Calculated properties

* boron arsenate (100) [I-4] on a nickel fluoride (110) [P4_2/mnm] substrate: r2SCAN+rVV10 with HSE06 band edges ΔEv (BAsO4 relative to NiF2) -1.37 eV, ΔEc (BAsO4 relative to NiF2) -0.62 eV
* strontium tungstate (001) [I4_1/a] on a Cu3VS4(100) [P-43m] substrate: r2SCAN+rVV10 with HSE06 band edges ΔEv (SrWO4 relative to Cu3VS4) -2.17 eV, ΔEc (SrWO4 relative to Cu3VS4) 1.77 eV
* lead(II) oxide (100) [Pbcm] on a silica(100) [I-42d] substrate: r2SCAN+rVV10 with HSE06 band edges ΔEv (PbO relative to SiO2) 4.55 eV, ΔEc (PbO relative to SiO2) -0.374 eV
* Ba2NF(10-14) [R-3m] on an indium phosphide (100) [F-43m] substrate, fit 2: r2SCAN+rVV10 with HSE06 band edges ΔEv (Ba2NF relative to InP) 0.0170 eV, ΔEc (Ba2NF relative to InP) 0.474 eV
* AlInP2(112) [P-4m2] [zincblende (110)] on a Ga2AsP(112) [P-4m2] [zincblende (110)] substrate, fit 2: r2SCAN+rVV10 with dielectric-dependent hybrid r2SCAN band edges (remark: not checked against measurements) ΔEv (AlInP2 relative to Ga2AsP) -0.47 eV, ΔEc (AlInP2 relative to Ga2AsP) 0.05 eV
* molybdenum ditelluride (0001) [P6_3/mmc] on an alumina(0001) [R-3c] substrate: r2SCAN+rVV10 with HSE06 band edges ΔEv (MoTe2 relative to Al2O3) 2.04 eV, ΔEc (MoTe2 relative to Al2O3) -4.95 eV
* zirconia(101) [P4_2/nmc] on a gallium germanium telluride (0001) [R-3m] substrate: r2SCAN+rVV10 with HSE06 band edges ΔEv (ZrO2 relative to GaGeTe) -3.17 eV, ΔEc (ZrO2 relative to GaGeTe) 1.72 eV
* thallium chloride (110) [Pm-3m] on a HgCdTe2(100) [P-4m2] [zincblende (110)] substrate: r2SCAN+rVV10 with HSE06 band edges ΔEv (TlCl relative to HgCdTe2) -1.34 eV, ΔEc (TlCl relative to HgCdTe2) 0.489 eV